Computed values

cubic Ga12 Pt1 Tb4 (space group Im-3m) was studied in r2SCAN meta-GGA (remark: metallic, and in good metals electrons carry most of the heat), where its electronic thermal conductivity by Wiedemann Franz at 300 K equals 27 W/(m K), its bulk over shear modulus equals 1.43, its longitudinal sound speed equals 4.44 km/s, its transverse sound speed equals 2.67 km/s, its mean sound speed equals 2.96 km/s, its Debye temperature equals 333 K and its minimum lattice thermal conductivity equals 0.78 W/(m K).
When C6 Cr23 (Fm-3m) is measured, the formation enthalpy is -87.2 kcal/mol (298 K). cubic C6 Cr23 (space group Fm-3m) was studied in r²SCAN+rVV10, where its energy of formation equals 0.07 eV per atom.
monoclinic Au5 Cu2 (space group C2/c) was studied in r2SCAN meta-GGA, where its field gradient Vzz (Cu) equals -0.47 ×10²¹ V/m², its field gradient's asymmetry (Cu) equals 0.14, its quadrupole coupling size (Cu) equals 2.51 MHz and its highest NQR line (Cu) equals 1.26 MHz.
A F antisite on the O site (F_O) in triclinic F1 O3 Ta1 Zn1 (space group P-1) (site 2i at 0.21 0.38 0.9, in the growth that favours it most) was studied in r²SCAN with HSE06 band edges (remark: further charges may be stable), where its formation energy with Fermi level at valence band top (charge +1) equals -3.33 eV, its formation energy with Fermi level at valence band top (charge 0) equals 1.74 eV and its formation energy with Fermi level at valence band top (charge -1) equals 6.43 eV.
Within r2SCAN meta-GGA, orthorhombic Rh3 V2 (space group Immm) is found to have a field gradient Vzz (V) of 1.04 ×10²¹ V/m², a field gradient's asymmetry (V) of 0.38, a quadrupole coupling size (V) of 1.30 MHz and a highest NQR line (V) of 0.275 MHz.
tetragonal B2 Cu2 O6 Sr1 (space group I-42m) was studied in r2SCAN meta-GGA, where its percent change of axes for 1 percent of volume (a) equals 0.09 and its percent change of axes for 1 percent of volume (c) equals 0.82.
Within r2SCAN meta-GGA, cubic Cr1 Fe4 Pt1 (space group F-43m) is found to have a bulk modulus of 163 GPa.
triclinic C15H12N4S (space group P-1) was studied in r²SCAN+rVV10, where its distance to the next valence band equals 0.01 eV.
Within r2SCAN meta-GGA, cubic H1 Hf1 N1 (space group F-43m) (at 600 K) is found to have a frequency below which heat is carried in 100 nm grains (50%) of 127 cm-1 and a frequency below which heat is carried in 100 nm grains (90%) of 423 cm-1.
rock-salt ZrN (space group Fm-3m) (+6.75% shear strain between [001] and [110]) was studied in AM05, where its density of states within about 0.2 eV of the Fermi level equals 0.306 states/eV per atom, its mean Fermi velocity equals 10.44 10⁵ m/s and its shear stress equals 8.176 GPa.
C-type GaP3O9 was studied in r2SCAN meta-GGA, where its energy above hull equals 0.0 meV/atom, its cohesive energy equals 5.25 eV/atom and its density equals 3.31 g/cm³.
orthorhombic La4 Pt1 Se3 (space group Cmmm) was studied in Boltzmann equation in r²SCAN+rVV10 (remark: without scattering by electrons; metallic, and in good metals electrons carry most of the heat; the lattice part leaves out scattering by electrons, so may be too high), where its ratio of the best direction's lattice thermal conductivity to the worst's at 300 K by the Boltzmann equation in r2SCAN equals 1.22, its lattice thermal conductivity in its worst direction at 300 K by the Boltzmann equation in r2SCAN equals 7.89 W/(m K) and its mean lattice thermal conductivity at 300 K by the Boltzmann equation in r2SCAN equals 8.55 W/(m K).
Within r²SCAN+rVV10 with HSE06 band edges, the Se vacancy (V_Se) in orthorhombic Au1 La1 S1 Se2 Sr1 (space group Cmcm) (remark: further charges may be stable) is found to have a zero phonon line (electron capture at charge +2) of 1.46 eV, a relaxation energy (electron capture at charge +2) of 0.84 eV, a mean phonon energy (electron capture at charge +2) of 10 meV, a lower bound on the Huang Rhys factor (electron capture at charge +2) of 83.0, a classical barrier to nonradiative capture (electron capture at charge +2) of 0.11 eV and an emission peak if radiative (electron capture at charge +2) of 0.62 eV.
Within r2SCAN meta-GGA, monoclinic Al3 Au3 Ca1 (space group P2_1/m) is found to have a volume of 19.2 Å³ per atom.
orthorhombic CaVO3 (space group Pnma) was studied in r²SCAN+U, where its largest spin moment within a sphere equals 0.75 μB, its mean spin splitting in the top 1 eV of filled states equals 0.006 eV, its mean spin splitting in the bottom 1 eV of empty states equals 0.008 eV and its best other order less best altermagnet equals 9.0 meV per magnetic atom.
C16H6F4N2O2 (space group P21/c) (at 4 GPa) was studied in HSE06+D3(BJ) (remark: doubtful: the cell isn't fully relaxed), where its lowest optical phonon at the zone centre (negative if imaginary) equals 55.99 cm⁻¹.